Computed values

Na$_3$TiV$_2$Te$_6$ (space group C2/m) was studied in HSE, where its theoretical VBM–CBM gap equals 0.30 eV.

Within r2SCAN+rVV10, BaAl$_2$SnS$_6$ (space group C2/c) (T = 300 K) is found to have a heat-carrier mean free path (median) of 45 nm, a thermal-conductivity-weighted median phonon group velocity of 2.5 km s⁻¹ and a median heat-carrier lifetime of 17 ps.

Substitutional Ti on the W site (TiW) in 2H-WSe$_2$ was studied in HSE, where its total spin moment for q = -1 equals 1 μ_B and its total spin moment for q = -2 equals 0 μ_B.

CeHf$_3$O$_8$ (space group P-1) was studied in r²SCAN, where its hole Fröhlich polaron binding energy equals 287 meV.

A vacancy on the Zn sublattice (VZn) in ZnAl$_2$S$_4$ (space group Fd-3m) was studied in r2SCAN with HSE06 band edges, where its no. of unpaired electrons for defect charge +2 equals 0.00, its no. of unpaired electrons for defect charge -1 equals 1 and its no. of unpaired electrons for defect charge -2 equals 0.00.

Substitutional Mg on the Sn site (MgSn) in fluorite-type PtSn$_2$ (space group Fm-3m) (1 in every 16 substituted) was studied in MS2, where its density of states N(E) averaged over approximately E$_F$ ± 0.4 eV equals 0.303 states/eV per atom.

Within r2SCAN+rVV10, black P is found to have an ε$_2$^inter(3 eV) of 8.1 and an ε$_2$^inter(5 eV) of 16.

CsPu$_2$F$_7$ (space group Cmmm) was studied in r2SCAN+U, where its energy above the convex hull equals 51 meV per atom and its mass density equals 6.12 g/cm^3.

Within r²SCAN, Sc$_5$Fe$_2$Cu (space group I4/mcm) is found to have a density of states at the Fermi level of 0.72 per eV per atom.

Within r²SCAN, TcIr$_3$ (space group Pm-3m) is found to have an atomic volume of 14.1 Å³/atom.

Within SevenNet-l3i5 (machine-learned potential), BeMg$_4$Se$_3$Te$_2$ (space group Imm2) is found to have a heat of formation of -0.96 eV atom⁻¹.

Within r²SCAN, Ca$_2$Tm$_3$As$_3$TeS (space group Cm) is found to have a modulus of elasticity in shear of 48 GPa and an E-modulus of 117 GPa.

NbB (space group Pnma) was studied in r²SCAN, where its lattice parameter along the a axis equals 6.148 Å, its b equals 3.176 Å, its unit-cell edge length c equals 4.687 Å, its mass density equals 7.529 g/cm^3 and its mean distance to the closest neighbouring atom equals 2.147 Å. Experiment gives NbB (δ, orthorhombic, Cmcm) a density of 7.57 g/cm³ (theoretical density).

Within the bands' velocities (r2SCAN, with PBEsol's spin-orbit correction), Ta3Te2 (space group I4/mmm) is found to have a ħω_p (r²SCAN) of 3.90 eV.

Cr2PaTiO8 (space group I-4m2) was studied in r2SCAN+U shifted to the HSE06 gap, where its long-wavelength refractive index equals 2.40, its ε$_{inf}$ equals 5.78, its index of refraction at 589 nm equals 2.61, its static electronic birefringence equals 0.159, its optical birefringence at 589 nm equals 0.196 and its direct optical absorption onset E$_{onset}$ at 1 μm⁻¹ equals 2.60 eV.

Within r²SCAN, La$_2$AuZn (space group Pmma) is found to have a density of states at the Fermi level with spin-orbit coupling of 0.75 per eV per atom.

MgVSi$_2$O$_6$ (space group C2/c) (T = 600 K) was studied in r2SCAN+U, where its lattice thermal conductivity κ$_L$ equals 4.7 W/(m K), its lattice thermal conductivity κ$_l$ in the absence of isotopic disorder equals 4.8 W/(m K), its phonon thermal conductivity for a grain size of 100 nm equals 3.9 W/(m K), its lattice contribution to the thermal diffusivity equals 1.5 mm²/s, its C$_V$/V equals 3.26 MJ/(m³ K) and its heat-capacity-weighted relative anharmonic linewidth (% of phonon frequency) equals 2.9.

Ag$_4$CdGe$_2$S$_7$ (10-1) (space group Cc) (top layer a half layer of Ag, then S) was studied in r²SCAN, where its average surface energy of the two slab faces equals 0.44 J/m² and its mean tensile surface stress τ (in-plane average) equals 0.0 N/m.

Mg$_3$Ge$_9$B$_{36}$C (space group R3m) was studied in r²SCAN, where its magnetic moment per atom equals 0.00 μ_B/atom.

Cs$_2$NbI$_5$Br (space group I4mm) was studied in r2SCAN+rVV10, where its magnetic moment per atom equals 0.00 μ_B/atom.

Ni$_4$Si (space group I4/m) was studied in r²SCAN, where its modulus of elasticity in shear equals 70.7 GPa, its E-modulus equals 193 GPa, its Poisson's ratio equals 0.36, its mass density equals 8.37 g/cm^3, its bulk modulus equals 238 GPa and its universal anisotropy factor A$_U$ equals 2.6.

Within r²SCAN, ordered MoAs$_{1.5}$P$_{0.5}$ (space group Cm) is found to have a modulus of elasticity in shear of 104 GPa and an E-modulus of 257 GPa.

Within r2SCAN+rVV10, BaPt$_2$SnBi (space group P2$_1$/m) is found to have an electric field gradient (EFG) V$_{zz}$ at bismuth nuclei of -38.8 ×10²¹ V/m², a (V$_{xx}$ − V$_{yy}$)/V$_{zz}$ at the Bi site of 0.41, a Bi quadrupolar coupling magnitude of 396 MHz and a highest NQR transition frequency for Bi of 65.1 MHz.

Within DD-r2SCANH, RbLiSnCl$_6$ (space group P312) (under biaxial strain of -0.8% in the (0001) plane) is found to have a theoretical VBM–CBM gap of 6.71 eV.